Computed values

intermetallic AuCu2Zn [I-4m2] | LAK | volume of the conventional unit cell: 115.3 Å³ | number of atoms in the cell: 8
AsLiSe2 [C2/m] | PBEsol | unit cell volume: 329.4 Å³ | number of atoms in the cell: 16
Fr2RbMnO4 (francium rubidium manganese oxide) [Imm2] | r²SCAN+U | cell volume: 381.6 Å³ | number of atoms in the cell: 16 | volume per atom: 23.85 Å³
intermetallic NiAuSn [I4/mmm] | HSE12s | unit cell volume: 206.1 Å³ | number of formula units Z: 4
YSc4AlN6 [C2] | SevenNet-l3i5 (machine-learned potential) | volume of the conventional unit cell: 280.6 Å³ | number of atoms in the cell: 24
TiCoNi2Si2 (titanium cobalt nickel silicide) [Pmc2_1] | PET-OMat-S (machine-learned potential) | conventional cell volume: 147.1 Å³ | number of atoms in the cell: 12
AgCd2InSe4 (silver cadmium indium selenide) [I-42m] | HSE06 | unit-cell volume: 458.3 Å³ | number of formula units Z: 2 | volume per atom: 28.64 Å³
BNaO8Si3 [P-1] | HSE06+D3 | unit cell volume (26 atoms): 288.1 Å³ | volume per atom: 11.08 Å³